an estimate of Eu²⁺'s light (r2SCAN+U ΔSCF and a learned potential's force constants, scaled to measurement) predicts that potassium sodium aluminum phosphide (K$_2$NaAlP$_2$) (Ibam) has an estimated E$_{em}$(Eu²⁺, 5d → 4f) of 1.50 eV.
r2SCAN gives copper(I) chloride (CuCl) (P-3m1) a ΔH$_f$ of -0.52 eV/atom. Experimentally, CuCl (F-43m) has a formation enthalpy of -134 kJ/mol (298.15 K).
r2SCAN gives barium iron titanium oxide (Ba$_2$FeTiO$_6$) (R-3m) a calculated density of 5.89 g/cc, a signed distance to the hull of all other phases (positive above) of 0 meV/atom and a cohesive energy of the solid of 5.88 eV/atom.
r2SCAN gives TiNbMoRu (F-43m) a density of electronic states g(E) within roughly 0.2 eV on either side of the Fermi level of 0.763 states/eV per atom, a mean carrier speed at the Fermi energy of 4.116 10⁵ m/s, a modulus of rigidity (Hill average) of 93.98 GPa, a VRH Young's modulus of 247.1 GPa, a c$_{11}$ of 403.4 GPa and a c$_{12}$ of 131.5 GPa.
r2SCAN gives sodium strontium lead oxide (Na$_2$Sr$_2$PbO$_5$) (P-1) an atomic volume of 14.8 A^3/atom.
r2SCAN gives RbSc(SO$_4$)$_2$ (P-3) an atomic volume of 15.2 A^3/atom.
SCAN predicts that intermetallic RuRh (P4/mmm) has a density of electronic states g(E) within roughly 0.4 eV on either side of the Fermi level of 0.996 states/eV per atom.
G₀W₀@r2SCAN gives chromium vanadium oxide (CrVO$_3$) (R32) (start: r²SCAN) an exchange splitting of the conduction band minimum from G0W0 on top of r2SCAN of 0.00 eV and a valence band edge spin splitting (G0W0 on r2SCAN) of 0.00 eV.
r2SCAN+U predicts that orthorhombic lanthanum ferrite (Pnma) has a calculated density of 6.60 g/cc and a signed distance to the hull of all other phases (positive above) of -81 meV/atom. Experiment gives LaFeO3 (Pnma) a density of 6.63 g/cm³ (orthorhombic).
r2SCAN+rVV10 predicts that SnGeRu$_2$Se$_2$ (Pm) has a ΔH$_f$ of -0.36 eV/atom.
HSE06 predicts that Mg$_2$SbI (P-3m1) has a theoretical energy gap of 1.68 eV.
PBEsol gives a nanosheet of BiSb$_3$S$_3$Te$_3$ (remark: doubtful) an electron affinity (EA) of 4.65 eV.
PBEsol gives barium cadmium nitride (Ba$_3$CdN) (P6$_3$/mmc) a ΔH$_f$ of -0.42 eV/atom.
HSE06@PBE gives $\mathrm{N_{O}}$ (next to 3 Ga) in gallium aluminum oxide (GaAlO$_3$) (Cm) (dopant: N, 5.56%) a theoretical highest occupied to lowest unoccupied eigenvalue gap of 3.158 eV, a net μ$_{spin}$ per cell of 1 μ_B and a largest atomic spin magnetic moment of 0.296 μ_B.
PBEsol+DMFT at 600 K predicts that layered perovskite distrontium ruthenate has a magnetic-ion contribution to the states at the poorer edge of the DMFT gap (0 if there is no gap or a wide band sets it) of 0.0 %.
RPBE predicts that a (102)-oriented surface of thorium copper arsenide (ThCuAs$_2$) (P4/nmm) has a RPBE ΔE$_{ads}$(*H) of -0.91 eV, a RPBE ΔE$_{ads}$(*N) of -1.78 eV and a ΔE_H* − ΔE_N* (RPBE) of 0.87 eV.